Q: What does r2SCAN meta-GGA give for Ba3Ag2In4 [#12]?
A: The unit cell volume is 573.1 Å³, the number of atoms in the cell is 18 and the volume per atom is 31.84 Å³.

Q: What does HSE06 hybrid DFT give for Mg4LaZn3 [P4/mmm]?
A: The cell volume (Z = 1) is 183.7 Å³ and the volume per atom is 22.96 Å³.

Q: What does DFT (PBE) give for Ba2FeSnO6 [#225]?
A: The conventional cell volume (40 atoms) is 551.7 Å³.

Q: What does r2SCAN meta-GGA give for TiVOs6B16 [#38]?
A: The unit cell volume is 428.2 Å³, the number of atoms in the cell is 48 and the volume per atom is 8.920 Å³.

Task: estimate the HSE12s result for ZrCuGaAl [#47].
Answer: unit cell volume 65.34 Å³, number of formula units Z 1 and volume per atom 16.33 Å³

Q: What does DFT (PBEsol) give for Mg2NF [R3m]?
A: The unit-cell volume (hexagonal axes, Z = 3) is 159.0 Å³ and the volume per atom is 13.25 Å³.

Task: estimate the r2SCAN meta-GGA result for SrGa3Al4 [#123].
Answer: volume of the conventional unit cell (Z = 1) 161.2 Å³

Q: What does r2SCAN meta-GGA give for Ra6Pr2Co4O15 [Cc]?
A: The unit-cell volume is 1799 Å³ and the number of formula units Z is 4.

Q: What does rev-vdW-DF2 give for WMoSe2S2 [#156]?
A: The conventional cell volume (6 atoms) is 114.9 Å³.

Q: What does HSE06 hybrid DFT give for NaPb4B3N6 [#229]?
A: The volume of the unit cell is 433.7 Å³ and the number of formula units Z is 2.

Task: estimate the r²SCANh result for α-Fe2O3 [R-3c].
Answer: unit cell volume (hexagonal axes, Z = 6) 298.8 Å³

Q: What does r²SCAN+rVV10 give for MgHgTe2 [#160]?
A: The cell volume V (hexagonal axes, 12 atoms) is 408.5 Å³.